Calculated properties

Within r2SCAN+U, rhombohedral Ti$_{2}$MnNiO$_{6}$ [R3, no. 146] is found to have a 1D u$_{rms}$(Ni) at 298 K of 0.067 Å, a 1D u$_{rms}$(Mn) at 298 K of 0.074 Å, a 1D u$_{rms}$(Ti) at 298 K of 0.063 Å and a 1D u$_{rms}$(O) at 298 K of 0.073 Å.
Within DFT (r2SCAN), 2H delafossite AlAgO$_{2}$ is found to have a 1D u$_{rms}$(Ag) at 298 K of 0.076 Å, a 1D u$_{rms}$(Al) at 298 K of 0.061 Å and a 1D u$_{rms}$(O) at 298 K of 0.066 Å.
rhombohedral RhScSr$_{3}$O$_{6}$ [R$\bar{3}$c, no. 167] was studied in DFT (r2SCAN), where its 1D u$_{rms}$(Sr) at 298 K equals 0.073 Å, its 1D u$_{rms}$(Sc) at 298 K equals 0.063 Å, its 1D u$_{rms}$(Rh) at 298 K equals 0.054 Å and its 1D u$_{rms}$(O) at 298 K equals 0.079 Å.
Within DFT (r2SCAN), tetragonal Ca$_{4}$AsPO [I4mm, no. 107] is found to have a 1D u$_{rms}$(Ca) at 298 K of 0.106 Å, a 1D u$_{rms}$(As) at 298 K of 0.089 Å, a 1D u$_{rms}$(P) at 298 K of 0.094 Å and a 1D u$_{rms}$(O) at 298 K of 0.105 Å.
rhombohedral Pb$_{2}$O$_{3}$ [R$\bar{3}$, no. 148] was studied in r2SCAN+rVV10, where its 1D u$_{rms}$(Pb) at 298 K equals 0.097 Å and its 1D u$_{rms}$(O) at 298 K equals 0.118 Å.
Within DFT (r2SCAN), orthorhombic Tl$_{2}$P$_{2}$S$_{6}$ [Immm, no. 71] is found to have a 1D u$_{rms}$(Tl) at 298 K of 0.219 Å, a 1D u$_{rms}$(P) at 298 K of 0.138 Å and a 1D u$_{rms}$(S) at 298 K of 0.169 Å.
NdEr3S6 [P21/m] was studied in DFT (r2SCAN), where its 1D u$_{rms}$(Nd) at 298 K equals 0.080 Å, its 1D u$_{rms}$(Er) at 298 K equals 0.084 Å and its 1D u$_{rms}$(S) at 298 K equals 0.085 Å.
tetragonal TiCrBiO$_{6}$ [P4$_{2}$nm, no. 102] was studied in r2SCAN+U, where its 1D u$_{rms}$(Bi) at 298 K equals 0.058 Å, its 1D u$_{rms}$(Cr) at 298 K equals 0.056 Å, its 1D u$_{rms}$(Ti) at 298 K equals 0.066 Å and its 1D u$_{rms}$(O) at 298 K equals 0.075 Å.
CaNiGe [P4/nmm] was studied in DFT (r2SCAN), where its 1D u$_{rms}$(Ca) at 298 K equals 0.093 Å, its 1D u$_{rms}$(Ni) at 298 K equals 0.110 Å and its 1D u$_{rms}$(Ge) at 298 K equals 0.095 Å.
Within DFT (r2SCAN), CsSr(N3)3 [C2/c] is found to have a 1D u$_{rms}$(Cs) at 298 K of 0.160 Å, a 1D u$_{rms}$(Sr) at 298 K of 0.107 Å and a 1D u$_{rms}$(N) at 298 K of 0.144 Å.
Within r2SCAN+U, orthorhombic Cr$_{2}$PdO$_{6}$ [Pnnm, no. 58] is found to have a 1D u$_{rms}$(Pd) at 298 K of 0.051 Å, a 1D u$_{rms}$(Cr) at 298 K of 0.056 Å and a 1D u$_{rms}$(O) at 298 K of 0.068 Å.
trigonal CoMgSrF$_{6}$ [P$\bar{3}$1c, no. 163] was studied in r2SCAN+U, where its 1D u$_{rms}$(Sr) at 298 K equals 0.095 Å, its 1D u$_{rms}$(Mg) at 298 K equals 0.094 Å, its 1D u$_{rms}$(Co) at 298 K equals 0.094 Å and its 1D u$_{rms}$(F) at 298 K equals 0.123 Å.